Q: What does r2SCAN give for O2TeY2 in I4/mmm (carriers: electrons, per-atom: 0.1)?
A: The superconducting temperature with 0.1 electrons per atom in r2SCAN is 0.0 K, the superconducting temperature by anisotropic theory with 0.1 electrons per atom in r2SCAN is 0.0 K, the electron-phonon coupling λ with 0.1 electrons per atom in r2SCAN is 0.090 and the logarithmic mean energy of the phonons that couple with 0.1 electrons per atom in r2SCAN is 24.6 meV.